Calculated properties

compound	space group	functional	volume of the unit cell [Å³]	number of atoms in the cell	volume per atom [Å³]
FeCo4Al3	P4/mmm	DFT-r2SCAN	91.44	8	11.43